DFT results

Ge2HgMgP4 (I-4) was studied in PBEsol+D3, where its conventional cell volume (16 atoms) equals 345.6 Å³.

BCo2 (P6_3/mmc) was studied in DFT-r2SCAN, where its unit cell volume (Z = 2) equals 54.29 Å³.

Within PET-OMat-S (machine-learned potential), Co2Sc3Zn (P4/mmm) (remark: not the ground state) is found to have a unit-cell volume of 98.59 Å³ and a number of atoms in the cell of 6.

I3PbTl (Cmcm) was studied in DFT-PBE, where its conventional cell volume (Z = 4) equals 872.3 Å³.

Ge3Pu (Pm-3m) was studied in DFT-PBEsol (remark: not the ground state), where its unit-cell volume equals 73.10 Å³ and its number of formula units Z equals 1.

Within DFT-PBEsol, Br6CsIn2Y (R3) is found to have a volume of the conventional unit cell (hexagonal axes) of 1182 Å³ and a number of atoms in the cell of 30.

Within DFT-r2SCAN, Ag2ScZr (P4mm) is found to have a cell volume V (4 atoms) of 79.88 Å³ and a volume per atom of 19.97 Å³.

Within DFT-r2SCAN, AlNi3Pt4 (I4/mmm) is found to have a volume of the conventional unit cell of 213.6 Å³ and a number of atoms in the cell of 16.

anhydrous copper nitroprusside (C5CuFeN6O) was studied in DFT-HSE06, where its unit-cell volume equals 555.9 Å³ and its number of formula units Z equals 2.

GeHf2O8Si (I-4) was studied in DFT-PBEsol, where its conventional cell volume (24 atoms) equals 239.2 Å³ and its volume per atom equals 9.967 Å³.

Within DFT-HSE06, BaLi2SiTe4 (I-42m) is found to have a cell volume V of 505.6 Å³, a number of atoms in the cell of 16 and a volume per atom of 31.60 Å³.

Within MS-B86bl, AlAs2Zr6 (P-62m) is found to have a unit cell volume of 183.1 Å³ and a number of formula units Z of 1.

Within DFT (LDA), GaGe2InTe6 (P312) is found to have a volume of the unit cell of 288.3 Å³ and a number of atoms in the cell of 10.

S4O11 (P1) was studied in HSEsol, where its unit-cell volume equals 749.7 Å³ and its number of formula units Z equals 3.

K2CuGaF6 (C2/m) was studied in r²SCAN+D4, where its unit cell volume (20 atoms) equals 355.6 Å³.

GaTh (Cmcm) was studied in PET-OMat-S (machine-learned potential), where its cell volume V (Z = 4) equals 207.1 Å³.

KRbNO8Br (F222) was studied in vdW-DF, where its unit cell volume (48 atoms) equals 807.1 Å³ and its volume per atom equals 16.81 Å³.

La4PtSe3 (Cmmm) was studied in r²SCAN+rVV10, where its volume of the conventional unit cell equals 452.0 Å³, its number of formula units Z equals 2 and its volume per atom equals 28.25 Å³.

CoSi3Ta8 (P422) was studied in MACE-MPA-0 (machine-learned potential), where its cell volume V equals 192.1 Å³ and its number of formula units Z equals 1.

Within PET-OMat-S (machine-learned potential), K3NbSe2Te2 (Fmm2) is found to have a unit cell volume of 1209 Å³, a number of formula units Z of 4 and a volume per atom of 37.78 Å³.

Within DFT-HSE06, CaMg3N4Rh4 (I4/mmm) is found to have a unit cell volume (Z = 2) of 317.6 Å³.

VPtSi (Pnma) was studied in DFT (LDA), where its unit-cell volume equals 162.5 Å³, its number of atoms in the cell equals 12 and its volume per atom equals 13.54 Å³.

Within DFT-PBE, N3Sc2Y (P-3m1) is found to have a conventional cell volume of 151.0 Å³ and a number of formula units Z of 2.

Within DFT-r2SCAN, MgBeSi2C3 (P63/mmc) is found to have a unit-cell volume of 135.1 Å³, a number of atoms in the cell of 14 and a volume per atom of 9.650 Å³.

Within PET-MAD-S 1.6 (machine-learned potential), KLaTi2O6 (Amm2) is found to have a cell volume of 238.2 Å³, a number of atoms in the cell of 20 and a volume per atom of 11.91 Å³.

Mg4PbPd6Sn (C2/m) was studied in r²SCAN+rVV10, where its conventional cell volume equals 396.4 Å³ and its number of formula units Z equals 2.

Within DFT-PBEsol, Ga4Nb3Ti (Pmm2) is found to have a volume of the unit cell (Z = 1) of 128.6 Å³.

LiPbSi (P6_3/mmc) was studied in DFT-r2SCAN, where its unit cell volume equals 127.0 Å³, its number of formula units Z equals 2 and its volume per atom equals 21.17 Å³.

Within DFT-r2SCAN, CaCu5-type Cu5Gd is found to have a unit cell volume (6 atoms) of 88.08 Å³.

Within DFT-PBEsol, GeIr7 (Fm-3m) is found to have a unit-cell volume of 450.4 Å³, a number of atoms in the cell of 32 and a volume per atom of 14.08 Å³.

Ge3Se2Te (R3m) was studied in r²SCAN+D4, where its cell volume (hexagonal axes, 36 atoms) equals 920.5 Å³.

Within DFT-HSE06, Co3RuSr8 (Pm-3m) (remark: doubtful) is found to have a unit cell volume (12 atoms) of 457.6 Å³ and a volume per atom of 38.14 Å³.